Calculated properties

Formula & Space group & Case & Method & Remark & Result \\
\hline
Ac5Bi2O10Cl & C2/m, No. 12 & - & r2SCAN & - & energy above hull (E_hull) 0.0 meV atom⁻¹; E_coh per atom 5.88 eV atom⁻¹; density ρ 8.25 g/cm^3; ΔE_f with SOC -2.953 eV atom⁻¹ \\
Pt3Cu4 & R3m, No. 160 & - & PET-OMat-S (machine-learned potential) & without LO-TO splitting & highest-frequency Γ mode without LO–TO splitting 248 cm⁻¹ \\
KLa2NbO6 & C2/m, No. 12 & +2% biaxial strain in the (001) plane & HSE06 & - & lowest zone-center optical phonon frequency (negative if imaginary) 81.85 cm⁻¹ \\
InAsSe3 & C2/m & holes & HSE06 + SOC & - & S (900 K, doping 1e+18 cm⁻³) 162 uV/K; S (900 K, doping 1e+19 cm⁻³) 464 uV/K; S (900 K, doping 1e+20 cm⁻³) 278 uV/K; S (900 K, doping 1e+21 cm⁻³) 87 uV/K \\
Ba8Sn2Bi & C2/m & - & r2SCAN & - & elastic stiffness constant C11 22.1 GPa; elastic stiffness constant C12 12.8 GPa; elastic stiffness constant C13 9.8 GPa; elastic stiffness constant C22 33.8 GPa; elastic stiffness constant C23 14.2 GPa; elastic stiffness constant C33 25.2 GPa \\
SrThBr6 & Pmma, No. 51 & - & HSE06 & - & theoretical lowest direct bandgap 3.81 eV; theoretical E_gap with SO coupling 3.68 eV; theoretical min. direct gap (incl. SOC) 3.68 eV \\
interface of Cd0.625Mg0.375Te with InSb, pseudomorphic on InSb(110) & - & - & HSE06 + SOC & this method failed a lab check: barrier for electrons & conduction band offset ΔE_c (positive if lower in Cd0.625Mg0.375Te) -0.759 eV \\
Ge3As2Te6 & R-3m, No. 166 & - & r2SCAN+rVV10 & - & elastic bulk modulus 39 GPa \\